DFT results

Crystal & Space group & Theory & Remark & Magnetic moment [μ_B/atom] \\
\hline
CoGa$_{4}$Sm & Cmcm & DFT (r2SCAN) & 4f moments left out & 0.00 \\